DFT results

r2SCAN+rVV10 predicts that La₄Bi₂N in I4/mmm has an imaginary part of the interband dielectric function at 0.5 eV of 32, an imaginary part of the interband dielectric function at 0.75 eV of 21, an imaginary part of the interband dielectric function at 1 eV of 13, an imaginary part of the interband dielectric function at 1.25 eV of 9.7, an imaginary part of the interband dielectric function at 1.5 eV of 6.4 and an imaginary part of the interband dielectric function at 2 eV of 8.4.
r2SCAN+U+rVV10 predicts that CsYMnI₆ in P312 has a Mn magnetic moment of 4.64 Bohr magnetons.
r2SCAN+rVV10 predicts that Ta–Bi–Al–O glass (19.6 at.% Ta, 9.3 at.% Bi, 3.2 at.% Al and 67.8 at.% O) (remark: a learned potential made the glass) has a mass density of 7.84 g/cm³.
r²SCAN predicts that Ca₂Pt₄Zn₃In in P-4m2 has a hyperbolic window width of 0.00 eV and an absorptive part ε_2 of the interband dielectric function averaged from 800 to 2500 nm of 41.
r²SCAN predicts that La₃Zn₁₁ in Immm has an absorption cross section per unit volume of a small sphere in water from 400 to 700 nm of 14 μm²/μm³ and an absorption cross section per unit volume of a small sphere in water from 700 to 1350 nm of 4.3 μm²/μm³.
HSE predicts that chlorine substituting for oxygen in CsSi(P₂O₇)F in P2₁ (position 2a, x/a = 0.3, y/b = 0.39, z/c = 0.41) (remark: further charges may be stable) has a trap level E_t − E_v (+/−) of 4.06 eV and a trap depth E_c − E_t (+/−) of 3.21 eV.
r²SCAN predicts that the (01-18) surface of Mg₃Rh₄Pb in R-3m has a surface energy γ of 1.58 J m-2.
r²SCAN predicts that the (221) surface of CsCl-type CaPd in Pm-3m has a surface energy γ of 0.88 J m-2.
r2SCAN+rVV10 predicts that Y₄InS₂ in Cmcm has a ΔH_f of -1.56 eV atom⁻¹.
r²SCAN gives PtCu₂Al₆ in Immm a computed E_gap with SO coupling of 0.00 eV.
r2SCAN+U+rVV10 gives Cu2CoSbO5 in P-1 (remark: the magnetic order is undecided) a total magnetic moment per atom of 0.22 Bohr magnetons per atom.
r2SCAN+rVV10 predicts that cubic PbS(111) grown on monoclinic Bi₂Se₃O₁₀(100) has a W_sep of 0.24 J m-2, a minimum atom–atom distance between film and substrate of 2.84 Å and a dipole-induced potential shift at the interface of -0.78 eV.
r²SCAN predicts that La₃NiPd₂ in P2₁/m has an unscreened free-carrier plasma energy ħω_p of 3.09 eV, a lowest unscreened intraband plasma energy over electric-field directions of 2.54 eV, a lowest bulk plasmon energy of 10.58 eV, a plasmonic quality factor −ε_1/ε_2 at 633 nm of 0.16, a solar absorptivity of the opaque material of 43 % and a luminous transmittance of a 10 nm thick film of 28 %.
r²SCAN predicts that TiRh₂Al₈ in Immm has a Re ε_r at 633 nm wavelength of 8.1 and an imaginary part of the dielectric function at 633 nm of 21.
GW (G₀W₀@r2SCAN) gives NbSiO₄ in I4₁/amd a computed smallest direct band-gap energy E_g,dir of 2.72 eV, a computed E_gap with SO coupling of 2.33 eV, a quasiparticle residue at the top of the valence band of 0.76 and a quasiparticle weight at the conduction band minimum of 0.76.
GGA-PBEsol predicts that Mg₂Cd₂Hg₂TeS₅ in C2 (-1.5% [010] uniaxial strain) has a softest optical mode frequency at q = 0 (negative if unstable) of 20.83 cm^-1.
r2SCAN with spin–orbit coupling predicts that electrons in C6H8BKN4 in Cmc21 has a Seebeck coefficient S at T = 600 K and doping concentration 1e+18 cm⁻³ of -680 uV/K, a Seebeck coefficient S at T = 600 K and doping concentration 1e+19 cm⁻³ of -481 uV/K, a Seebeck coefficient S at T = 600 K and doping concentration 1e+20 cm⁻³ of -285 uV/K and a Seebeck coefficient S at T = 600 K and doping concentration 1e+21 cm⁻³ of -106 uV/K.
r2SCAN+rVV10 gives U(PO₄)F₂ in Pmmn an energy above the ground-state hull of 0.0 meV atom⁻¹, a cohesion energy of 5.95 eV atom⁻¹, a ρ of 4.55 g/cm³ and an energy of formation including the spin-orbit interaction of -3.134 eV atom⁻¹.
r²SCAN gives Bi₅CuS₈ in C2 a maximum TSM electromechanical coupling k² of 4.0 %, a maximum e_31,f of 1.12 C/m² and an energy harvesting figure of merit in the optimum orientation of 1.6 GPa.
r²SCAN gives CoNi₂B in Cmcm a product of resistivity and electron mean free path along the least favourable axis of 9.24 ×10⁻¹⁶ Ω m² and a spin polarization of the current of 45 %.
r2SCAN+rVV10 gives Tl₂HgGeCl₆ in P-1 a main component V_zz of the EFG tensor at Tl of -5.45 ×10²¹ V/m², a quadrupole asymmetry parameter for thallium of 0.11, a main component V_zz of the EFG tensor at Ge of 0.23 ×10²¹ V/m², a quadrupole asymmetry parameter for germanium of 0.49, an absolute value of the nuclear quadrupole coupling constant of germanium of 1.08 MHz and a highest ν_NQR(Ge) of 0.177 MHz.
r2SCAN shifted to the HSE06 gap gives Ba₃Er₄O₉ in R32 (remark: 4f levels left out) a photon energy hν at the 1 per micron onset of direct absorption of 4.91 eV, a computed onset energy in excess of the band gap E_g of 0.15 eV, a photon energy hν at the 10 per micron onset of direct absorption of 5.14 eV, an α at 589 nm (direct transitions only) of 0.00 per μm and an ideal solar cell efficiency for a 0.5 μm thick absorber with direct absorption only of 0.0 %.
HSE gives C6H3B3F9K3 in P-1 a computed VBM–CBM gap of 5.77 eV.
GGA-PBEsol predicts that ZrNb2CN2 in Imm2 has a softest optical mode frequency at q = 0 (negative if unstable) of 150.4 cm^-1.
r2SCAN+rVV10 with HSE06 band edges predicts that orthorhombic Si₂N₂O(110) covered by fcc Cu(100) (remark: this method failed a lab check: a barrier's change between two metals on one substrate) has a φ_Bn of 4.02 eV and a φ_Bp of 2.63 eV.
GGA-PBEsol gives P4Te3 in R-3m a softest optical mode frequency at q = 0 (negative if unstable) of 64.53 cm^-1.
r²SCAN predicts that FrAg₃F₆ in P1 has a conduction-band density-of-states effective mass of 4.6 m_0, an effective density of states at the conduction band edge at room temperature of 2.5e+20 per cm³, an energy separation to the next conduction band of the same spin of 0.01 eV, a hole mass of 3.1 m_0, a m_h* (DOS) of 4.1 m_0 and an effective DOS N_v (T = 300 K) of 2.1e+20 per cm³.
r2SCAN shifted to the HSE06 gap predicts that jalpaite (Ag₃CuS₂) has a static refractive index n(0) of 3.01, an electronic part of the relative permittivity (ε_el) of 9.07, a n at 589 nm of 3.53, a long-wavelength birefringence of 0.016, a Δn at 589 nm of 0.003 and a photon energy hν at the 1 per micron onset of direct absorption of 1.55 eV.
r2SCAN+U gives Na₂CuCdF₆ in P2₁/c a total magnetic moment per atom of 0.00 Bohr magnetons per atom.
r2SCAN+rVV10 predicts that BaAg2SnTe3S in P1 has an elastic tensor component C45 of 2.3 GPa, an elastic tensor component C46 of 3.4 GPa and an elastic tensor component C56 of -2.3 GPa.
r2SCAN with spin–orbit coupling gives electron transport in half-Heusler MgCuSb in F-43m (remark: The undoped crystal's own electrons and holes change the coefficient by 10 μV/K or more up to 10²¹ per cm³ at 300 K, up to 10²¹ at 600 K and up to 10²¹ at 900 K, and the second set's often at heavier doping and lower temperature too. Those values hang on the overlap, and on giving electrons and holes the same relaxation time. r2SCAN can close a real gap. HSE06 gives these bands no gap) a Seebeck coefficient S at T = 900 K and doping concentration 1e+18 cm⁻³ of 0 uV/K, a Seebeck coefficient S at T = 900 K and doping concentration 1e+19 cm⁻³ of 0 uV/K, a Seebeck coefficient S at T = 900 K and doping concentration 1e+20 cm⁻³ of -3 uV/K and a Seebeck coefficient S at T = 900 K and doping concentration 1e+21 cm⁻³ of -30 uV/K.
DFT-LDA predicts that Ga3AlN4 in Cm has a computed VBM–CBM gap of 0.92 eV. Measurements on Al0.25Ga0.75N (alloy, amorphous) find an optical gap of 4.1 eV (film, from transmission cutoff near 300 nm, UV-visible transmission).